Computed values

LiBeTiF7 (Cm) was studied in the RPA on the volume (on r2SCAN's orbitals), where its RPA equilibrium volume equals 13.17 Å^3/atom.

TiCuIn (P6<sub>3</sub>/mmc) was studied in MACE-MPA-0 (machine-learned potential), where its lowest q = 0 optical phonon frequency ν<sub>opt</sub> (minus sign if imaginary) equals 64.03 cm⁻¹.

Within r2SCAN+rVV10, Pt<sub>2</sub>AuBi<sub>8</sub> (C2/m) is found to have an average Bader volume of Pt of 22.8 Å3, an average Bader volume of Au of 22.6 Å3 and an average Bader volume of Bi of 29.5 Å3.

Within DFT (r2SCAN), Ca2MnIr4Ga3 (P-4m2) is found to have a cell volume per atom of 18.1 Å^3/atom.

The (100) face of Ruddlesden-Popper Ba<sub>3</sub>Zr<sub>2</sub>S<sub>7</sub> (I4/mmm) (Ba<sub>3</sub>Zr<sub>2</sub>S<sub>7</sub> termination above Ba<sub>3</sub>Zr<sub>2</sub>S<sub>7</sub>, from the bulk band edges) was studied in r2SCAN+rVV10, where its conduction band minimum below the vacuum level equals 4.19 eV.

ZnFeSiO4 (Cmcm) was studied in r2SCAN+U, where its G equals 59.0 GPa, its modulus of elasticity in tension equals 157 GPa, its negative ratio of transverse to axial strain equals 0.33, its mass per unit volume equals 4.73 g/cm^3, its modulus of hydrostatic compression equals 152 GPa and its A<sub>U</sub> equals 0.74.

Within DFT (r2SCAN), NiIrPt<sub>6</sub> (I4/mmm) is found to have a formation energy from the elements of -0.02 eV per atom.

Within r2SCAN+rVV10, Tl5UTe5 (P-1, #2) is found to have a calculated band gap of 0.30 eV.

Ba<sub>3</sub>Ca<sub>2</sub>Bi<sub>2</sub>O<sub>2</sub> (P-4m2) was studied in hybrid DFT (HSE06), where its cell volume per atom equals 30.5 Å^3/atom.

Within GW (G0W0@r2SCAN), Sb<sub>14</sub>Te<sub>13</sub>S<sub>8</sub> (R-3) (start: r²SCAN) is found to have a calculated band gap of 0.49 eV.

Within r2SCAN+rVV10, platinum sesquisulfide (R-3m) is found to have a calculated electronic band gap E<sub>g</sub> with SOC included of 0.00 eV.

rock-salt barium monotelluride (Fm-3m) was studied in r2SCANh, where its net spin moment equals 0.00 Bohr magnetons per atom.